We ran DFT-LDA on GaAl₂N₂As (space group P2₁) (remark: doubtful) and found that its reciprocal of the direction-averaged inverse hole effective mass is 0.909 m_0.
When LiNbRhIn (space group F-43m) is calculated with WC, the reciprocal of the direction-averaged inverse hole effective mass is 0.291 m_0.